Simulation summary

| Formula | Space group | System | Functional | Remark | Calculated band-gap energy [eV] | experiment |
|---|---|---|---|---|---|---|
| Sr2CrTaO6 | P4/mbm | - | GGA-PBEsol | not the ground state | 0.0 | - |
| BaZn2Si2(100) surface | I4/mmm | d_slab = 6.7 Å | HISS+SOC | - | 0.0 | - |
| Mg2CdZnO4 | P-4m2 | pressure: 6 GPa | revTPSS | - | 1.4 | - |
| SrPt2Sb2 | P21/m | - | HSE06 | - | 0.0 | SrPt2Sb2 (phase not stated): band gap 0 eV (a metal, no gap) |
| Sr10Co2Fe3Mo5O30 | P-1 | - | r2SCAN+U | - | 0.9 | - |
| Sr2La2Ag2SeS5 | Cm | - | GGA-PBEsol | - | 1.0 | - |
| VGaAsO | P4/nmm | - | HSE06 | - | 0.0 | - |
| WC-type ZrSe | - | - | HSE12s | - | 0.0 | - |